DFT results

Ag2CdGeTe4 (space group I-4, tetragonal) by r2SCAN+rVV10 -> rms displacement along one axis at 298 K (Ag) 0.191 Å, rms displacement along one axis at 298 K (Cd) 0.166 Å, rms displacement along one axis at 298 K (Ge) 0.121 Å, rms displacement along one axis at 298 K (Te) 0.142 Å
Ca3ScPd4 intermetallic (space group P4/mmm, tetragonal) by DFT-r2SCAN -> volume 20.6 Å³/atom